DFT results

According to HSE06, interstitial Li in amorphous Si4O5N2 (remark: this method missed its lab check in oxides; a learned potential made the glass; HSE06 spreads holes too much in silica; only 3 of 6 sites gave a value) has a standard deviation over sites of the vertical level above valence band (charge 0 to +1) of 1.02 eV.
At the r2SCANh level, trigonal NdGeTaO6 in P312 (remark: 4f levels left out) shows a calculated least direct gap of 5.08 eV and a calculated band gap with spin-orbit coupling of 4.90 eV.